Simulation summary

monoclinic Ga₂Ru₂Ca₃Sr (Cm, #8) was studied in HSE06 hybrid DFT, where its unit cell volume equals 957.2 Å³ and its number of atoms in the cell equals 32.

Within DFT-LDA, triclinic Ge₂SnSiO₈ (P1, #1) is found to have a unit cell volume of 184.9 Å³ and a number of atoms in the cell of 12.

Within MACE-MPA-0 (machine-learned potential), Hf3Ti2N5 (R-3m) is found to have a unit cell volume (hexagonal axes, 30 atoms) of 326.6 Å³.

trigonal PbP (P3̄m1, #164) was studied in PBEsol+D3(BJ), where its unit cell volume equals 88.68 Å³ and its number of formula units Z equals 2.